First-principles data

## La2NiPd in #11
r2SCAN meta-GGA results
400–700 nm absorption cross section per volume of a sphere in water in the small-particle limit: 17 μm²/μm³
700–1350 nm absorption cross section per volume of a sphere in water in the small-particle limit: 6.4 μm²/μm³

## Pd3Pt3B2 in Cmcm
r2SCAN meta-GGA results
400–700 nm absorption cross section per volume of a sphere in water in the small-particle limit: 17 μm²/μm³
700–1350 nm absorption cross section per volume of a sphere in water in the small-particle limit: 5.0 μm²/μm³

## Sc4AlGeN2 in #187
r2SCAN meta-GGA results
400–700 nm absorption cross section per volume of a sphere in water in the small-particle limit: 21 μm²/μm³
700–1350 nm absorption cross section per volume of a sphere in water in the small-particle limit: 5.2 μm²/μm³

## FeNi2Al3 in #123
r2SCAN meta-GGA results
400–700 nm absorption cross section per volume of a sphere in water in the small-particle limit: 23 μm²/μm³
700–1350 nm absorption cross section per volume of a sphere in water in the small-particle limit: 6.8 μm²/μm³

## Ho5Tl3 in #140
r2SCAN meta-GGA results
400–700 nm absorption cross section per volume of a sphere in water in the small-particle limit: 22 μm²/μm³
700–1350 nm absorption cross section per volume of a sphere in water in the small-particle limit: 5.5 μm²/μm³

## cubic trivanadium silicide
r2SCAN meta-GGA results
400–700 nm absorption cross section per volume of a sphere in water in the small-particle limit: 10 μm²/μm³
700–1350 nm absorption cross section per volume of a sphere in water in the small-particle limit: 3.6 μm²/μm³

## TaNb14Ir in Cmmm
r2SCAN meta-GGA results
400–700 nm absorption cross section per volume of a sphere in water in the small-particle limit: 13 μm²/μm³
700–1350 nm absorption cross section per volume of a sphere in water in the small-particle limit: 3.7 μm²/μm³

## Y3Al in #194
r2SCAN meta-GGA results
400–700 nm absorption cross section per volume of a sphere in water in the small-particle limit: 19 μm²/μm³
700–1350 nm absorption cross section per volume of a sphere in water in the small-particle limit: 5.6 μm²/μm³

## Ca3La3Si4 in Amm2
r2SCAN meta-GGA results
400–700 nm absorption cross section per volume of a sphere in water in the small-particle limit: 16 μm²/μm³
700–1350 nm absorption cross section per volume of a sphere in water in the small-particle limit: 4.0 μm²/μm³

## Au4GaSn5 in #71
r2SCAN meta-GGA results
400–700 nm absorption cross section per volume of a sphere in water in the small-particle limit: 14 μm²/μm³
700–1350 nm absorption cross section per volume of a sphere in water in the small-particle limit: 2.5 μm²/μm³

## Au3SiBi in #74
r2SCAN meta-GGA results
400–700 nm absorption cross section per volume of a sphere in water in the small-particle limit: 14 μm²/μm³
700–1350 nm absorption cross section per volume of a sphere in water in the small-particle limit: 4.2 μm²/μm³

## NaPuBe2H8 in #147
r2SCAN meta-GGA results
400–700 nm absorption cross section per volume of a sphere in water in the small-particle limit: 2.3 μm²/μm³
700–1350 nm absorption cross section per volume of a sphere in water in the small-particle limit: 3.4 μm²/μm³